Calculated properties

| formula | symmetry | case | theory | remark | result |
|---|---|---|---|---|---|
| CdMg$_{3}$S$_{2}$Te$_{2}$ | Pm, No. 6 | - | r2SCAN meta-GGA | without LO-TO splitting | highest phonon wavenumber at q = 0 (without LO–TO splitting) 349 1/cm |
| Cs$_{2}$BaIn$_{2}$I$_{6}$ | C2/m, No. 12 | - | r2SCAN+rVV10 | - | average partial charge on cesium by Bader partitioning 0.83 e; average partial charge on barium by Bader partitioning 1.49 e; average partial charge on indium by Bader partitioning 0.56 e; average partial charge on iodine by Bader partitioning -0.71 e |
| NiWO(PO4)2 | Pnma | - | r2SCAN+U shifted to the HSE06 gap | - | refractive index along the a axis at 589 nm 1.99; refractive index along the b axis at 589 nm 1.83; c-axis refractive index at 589 nm 1.88 |
| rhombohedral Lu$_{6}$UO$_{12}$ | - | - | r2SCAN meta-GGA | - | mean phonon frequency ⟨ω⟩ for Lu atoms 136 1/cm; mean phonon frequency ⟨ω⟩ for U atoms 175 1/cm; mean phonon frequency ⟨ω⟩ for O atoms 415 1/cm |
| La$_{4}$Ir$_{3}$ | I$\bar{4}$3d, No. 220 | - | r2SCAN meta-GGA | - | reflectance trough wavelength 580 nm; minimum reflectance of the dip 49 % |
| Ge$_{8}$SiC | Imm2, No. 44 | - | PET-OMAD-S (machine-learned potential) | - | average volume per atom 20.0 Å^3/atom |
| NiPtF$_{6}$ | P$\bar{3}$1c, No. 163 | - | r2SCAN+U | - | compression modulus 65 GPa |
| Ba$_{2}$Pd$_{5}$Ge$_{4}$ | Fmmm, No. 69 | - | r2SCAN meta-GGA | - | N(E$_{F}$) 0.48 per eV per atom |
| Bi2Sc2STe5 | R3m | - | rVV10 | - | formation enthalpy -0.72 eV per atom |
| YAlSe$_{3}$ | Cm, No. 8 | - | r2SCAN+rVV10 | - | electron band mass 0.57 m_e |
| Ca2Mg2In2N | I41/amd | - | r2SCAN meta-GGA | - | principal component of the electric field gradient at the nitrogen site 3.19 ×10²¹ V/m²; N quadrupolar asymmetry parameter η$_{Q}$ 0.00; magnitude of the N quadrupole coupling constant 1.58 MHz; maximum nitrogen nuclear quadrupole resonance (NQR) frequency 1.18 MHz |
| ZrV$_{4}$Hf | F$\bar{4}$3m, No. 216 | fixed ZrV$_{4}$W cell | PET-MAD-S 1.6 (machine-learned potential) | - | lowest zone-centre optic mode frequency (negative when imaginary) 142.5 1/cm |
| amorphous Si55Ge45 oxide | - | - | r2SCAN+rVV10 | a learned potential made the glass; the cells have voids | minimum thermal conductivity κ$_{min}$ at 300 K from the Cahill model 0.84 W/m·K; Cahill–Pohl κ$_{min}$ in the high-temperature limit 0.92 W/m·K; v$_{L}$ 4.74 km s⁻¹; transverse sound velocity 2.81 km s⁻¹ |
| amorphous WO3 | - | interstitial O | HSE06 hybrid DFT | this method missed its lab check; a learned potential made the glass | standard deviation over sites of the vertical charge transition level above the VBM, charge 0 to +1 0.25 eV; standard deviation over sites of the vertical charge transition level above the VBM, charge -1 to -2 0.49 eV |
| Cs$_{3}$Co$_{2}$F$_{9}$ | C2/c, No. 15 | - | r2SCAN+U | - | magnetization M 0.57 μB/atom |
| CaRhBN | P4/nmm | - | r2SCAN meta-GGA | - | ε$_{2}$ at 3 eV excluding the intraband (Drude) term 5.9; ε$_{2}$ at 5 eV excluding the intraband (Drude) term 5.0 |